Calculations on GeTaO3 in C2, No. 5 with DFT-PBEsol yield a unit cell volume of 311.9 Å³ and a number of atoms in the cell of 20.

Calculations on MgCo6As2P2 in Amm2, No. 38 with DFT-r2SCAN yield a unit cell volume (22 atoms) of 262.7 Å³ and a volume per atom of 11.94 Å³.

Calculations on V4Ni15Cu in P4/mmm, No. 123 with DFT-r2SCAN yield a unit cell volume (20 atoms) of 217.2 Å³ and a volume per atom of 10.86 Å³.

With PBEsol+D3(BJ), we obtain for Ga2PSb in P-4m2 a unit cell volume of 94.66 Å³ and a number of formula units Z of 1.

Calculations on TiSiO4 in Cmmm, No. 65 with PET-OMat-S (machine-learned potential) yield a unit cell volume of 112.3 Å³ and a number of atoms in the cell of 12.

With DFT-HSE06, we obtain for rhombohedral perovskite LaCuO3 a unit cell volume (hexagonal axes, 30 atoms) of 342.5 Å³.

With DFT-HSE06, we obtain for SiGe3 in I-42d, No. 122 a unit cell volume of 354.3 Å³ and a number of formula units Z of 4.

Calculations on K2PtH6 in Fm-3m, No. 225 with DFT-r2SCAN yield a unit cell volume of 534.2 Å³ and a number of atoms in the cell of 36.

With DFT-PBE, we obtain for BaRu2P2 in I4/mmm a unit cell volume (Z = 2) of 200.7 Å³ and a volume per atom of 20.07 Å³.

Calculations on cubic GaAs with r²SCAN+D3(BJ) yield a unit cell volume (Z = 4) of 180.6 Å³ and a volume per atom of 22.58 Å³.

With HISS, we obtain for SrAuSi in P6_3/mmc, No. 194 a unit cell volume (Z = 2) of 147.7 Å³.

Calculations on Y3Rh2In in P4/mmm, No. 123 with PET-OMAD-S (machine-learned potential) yield a unit cell volume of 128.9 Å³ and a number of formula units Z of 1.

With PBE+D3(BJ), we obtain for WMoS3Se in P3m1, No. 156 a unit cell volume (12 atoms) of 215.0 Å³.

Calculations on K4Na2O3 in C2/m with DFT-HSE06 yield a unit cell volume of 360.0 Å³, a number of formula units Z of 2 and a volume per atom of 20.00 Å³.

With DFT-r2SCAN, we obtain for Cu2In in C2/m, No. 12 a unit cell volume of 180.0 Å³ and a number of formula units Z of 4.

Calculations on AgNbO3 in R-3c, No. 167 with DFT-r2SCAN yield a unit cell volume (hexagonal axes) of 363.7 Å³ and a number of formula units Z of 6.